DFT results

PBE+D3(BJ) predicts that LiMo3S6 (P-3m1) (P = 3 GPa) has a lattice constant a of 3.178 Å, a lattice constant c of 17.39 Å, a density of 5.319 g/cm³, a mean distance to the nearest neighbour of 2.407 Å, a shortest distance from Mo to its first shell of neighbours of 2.399 Å and a longest distance from Mo to its first shell of neighbours of 2.442 Å.

HSE06 hybrid DFT gives ordered CdS0.5Te0.5 (P-4m2) a calculated band gap of 1.4 eV.